{"compound": "Pd14InSb", "space_group": "P4/mmm, no. 123", "method": "r2SCAN", "elastic tensor component C11 [GPa]": 238, "elastic tensor component C12 [GPa]": 116, "elastic tensor component C13 [GPa]": 164, "elastic tensor component C33 [GPa]": 204, "elastic tensor component C44 [GPa]": 78.0, "elastic tensor component C66 [GPa]": 26.2}
{"compound": "Pd3Zn8", "space_group": "C2/m, no. 12", "method": "r2SCAN", "elastic tensor component C11 [GPa]": 195, "elastic tensor component C12 [GPa]": 110, "elastic tensor component C13 [GPa]": 85.3, "elastic tensor component C22 [GPa]": 170, "elastic tensor component C23 [GPa]": 129, "elastic tensor component C33 [GPa]": 189}
{"compound": "ordered ZrTe0.5S1.5", "space_group": "C2/m, no. 12", "method": "r2SCAN+rVV10", "elastic tensor component C46 [GPa]": -13.0}
{"compound": "CaLaY2Bi4", "space_group": "P2/m, no. 10", "method": "r2SCAN+rVV10", "elastic tensor component C46 [GPa]": 18.8}
{"compound": "Cs2SbCl6", "space_group": "I41/amd", "method": "r2SCAN+rVV10", "elastic tensor component C11 [GPa]": 22.3, "elastic tensor component C12 [GPa]": 11.3, "elastic tensor component C13 [GPa]": 10.0, "elastic tensor component C44 [GPa]": 10.0, "elastic tensor component C66 [GPa]": 10.4}
{"compound": "Sn2H3CPO3Cl2", "space_group": "P-1, no. 2", "method": "r2SCAN+rVV10", "elastic tensor component C44 [GPa]": 10.5, "elastic tensor component C55 [GPa]": 17.4, "elastic tensor component C66 [GPa]": 11.4, "elastic tensor component C14 [GPa]": -1.6, "elastic tensor component C15 [GPa]": -3.2, "elastic tensor component C16 [GPa]": -0.7}
{"compound": "Sr4Zr3O10", "space_group": "Pbca, no. 61", "method": "r2SCAN", "elastic tensor component C11 [GPa]": 229, "elastic tensor component C12 [GPa]": 100, "elastic tensor component C13 [GPa]": 108, "elastic tensor component C22 [GPa]": 229, "elastic tensor component C23 [GPa]": 93.5, "elastic tensor component C33 [GPa]": 233}
{"compound": "La3Ni2Ru2P4", "space_group": "P-3m1, no. 164", "method": "r2SCAN", "elastic tensor component C11 [GPa]": 195, "elastic tensor component C12 [GPa]": 111, "elastic tensor component C13 [GPa]": 88.1, "elastic tensor component C33 [GPa]": 184, "elastic tensor component C44 [GPa]": 69.0, "elastic tensor component C14 [GPa]": -3.3}
{"compound": "YBiFe2O6", "space_group": "R3, no. 146", "method": "r2SCAN+U", "elastic tensor component C11 [GPa]": 286, "elastic tensor component C12 [GPa]": 147, "elastic tensor component C13 [GPa]": 80.2, "elastic tensor component C33 [GPa]": 169, "elastic tensor component C44 [GPa]": 64.4, "elastic tensor component C14 [GPa]": 8.1}
{"compound": "V2Pd6Au", "space_group": "C2/m", "method": "r2SCAN", "elastic tensor component C44 [GPa]": 104, "elastic tensor component C55 [GPa]": 63.9, "elastic tensor component C66 [GPa]": 97.8, "elastic tensor component C15 [GPa]": 17.9, "elastic tensor component C25 [GPa]": 4.3, "elastic tensor component C35 [GPa]": -26.2}
{"compound": "NdCuSe2", "space_group": "P21/c, no. 14", "method": "r2SCAN", "elastic tensor component C11 [GPa]": 89.4, "elastic tensor component C12 [GPa]": 47.0, "elastic tensor component C13 [GPa]": 47.2, "elastic tensor component C22 [GPa]": 139, "elastic tensor component C23 [GPa]": 46.5, "elastic tensor component C33 [GPa]": 110}
{"compound": "LaZrRh", "space_group": "P4/nmm, no. 129", "method": "r2SCAN", "elastic tensor component C11 [GPa]": 125, "elastic tensor component C12 [GPa]": 70.6, "elastic tensor component C13 [GPa]": 68.8, "elastic tensor component C33 [GPa]": 121, "elastic tensor component C44 [GPa]": 12.9, "elastic tensor component C66 [GPa]": 37.0}